DFT results

When MnGe<sub>2</sub>Se<sub>4</sub> (space group R-3m) is calculated with r2SCAN+rVV10, the magnetic moment is 0.00 μB per formula unit.